- Zn2STe (P3m1): DFT (PBEsol) unit-cell volume 93.72 Å³, number of formula units Z 1
- ordered Li$_{0.5}$Rb$_{0.5}$NaS (P4mm, no. 99): PET-OMAD-S+D3(BJ) (machine-learned potential) unit-cell volume (6 atoms) 137.7 Å³
- TaIr2In (P4/mmm): PET-OMat-S (machine-learned potential) unit-cell volume 68.19 Å³, number of formula units Z 1
- cadmium metatitanate (R3c, no. 161): PBE+U unit-cell volume (hexagonal axes, 30 atoms) 350.2 Å³
- CsRh$_2$Sb$_2$ (I4/mmm, no. 139): r2SCAN+rVV10 unit-cell volume 273.3 Å³, number of formula units Z 2, volume per atom 27.33 Å³
- orthorhombic OsB2 (Pmmn): optPBE-vdW unit-cell volume (Z = 2) 56.37 Å³
- In$_2$Ga$_2$NSb$_3$ (R3m, no. 160): revPBE unit-cell volume (hexagonal axes) 695.3 Å³, number of formula units Z 3, volume per atom 28.97 Å³
- Mn2Fe3Ga3 (Pmmm): DFT (r2SCAN) unit-cell volume 103.5 Å³, number of atoms in the cell 8
- Ir3Zn (I4/mmm): DFT (r2SCAN) unit-cell volume (Z = 2) 111.8 Å³, volume per atom 13.98 Å³
- TaMo (P4/nmm, no. 129): DFT (PBEsol) unit-cell volume 65.50 Å³, number of atoms in the cell 4
- ScTi$_3$O$_6$ (P1, no. 1): r2SCAN+U unit-cell volume 110.4 Å³, number of atoms in the cell 10, volume per atom 11.04 Å³
- Hf$_2$PtN (Cmcm, no. 63): DFT (r2SCAN) unit-cell volume (Z = 4) 239.5 Å³
- PdGeF6 (R-3): hybrid DFT (HSE06) unit-cell volume (hexagonal axes, Z = 3) 321.8 Å³
- Mn$_4$BeAlB$_4$ (Pmma, no. 51): DFT (r2SCAN) unit-cell volume (20 atoms) 180.2 Å³
- Y$_4$Sb$_2$Se$_3$ (P$\bar{4}$3m, no. 215): DFT (PBE) unit-cell volume 329.5 Å³, number of atoms in the cell 9
- pentalithium gallate (Pbca, no. 61): hybrid DFT (HSE06) unit-cell volume 753.6 Å³, number of formula units Z 8
- TiClBr3 (Cc): r2SCAN+D3(BJ) unit-cell volume (20 atoms) 573.4 Å³
- CaTiIr$_2$Ge (I$\bar{4}$m2, no. 119): r2SCAN+D3(BJ)+SOC unit-cell volume 181.8 Å³, number of atoms in the cell 10
- CoIrAg (I4mm): PET-OMat-S (machine-learned potential) unit-cell volume (6 atoms) 86.25 Å³
- Hf$_2$RuN$_3$ (Immm, no. 71): PET-MAD-S 1.6 (machine-learned potential) unit-cell volume (12 atoms) 132.2 Å³
- La$_4$InSnPb$_4$ (P4/m, no. 83): DFT (r2SCAN) unit-cell volume 320.7 Å³, number of atoms in the cell 10, volume per atom 32.07 Å³
- CuPt-ordered InGaP$_2$ (R3m, no. 160): DFT (r2SCAN) unit-cell volume (hexagonal axes) 275.9 Å³, number of formula units Z 3
- AsF5 (I4/m): r2SCAN+D3(BJ) unit-cell volume 151.3 Å³, number of atoms in the cell 12
- YScInN$_3$ (Imm2, no. 44): mBEEF unit-cell volume 155.8 Å³, number of atoms in the cell 12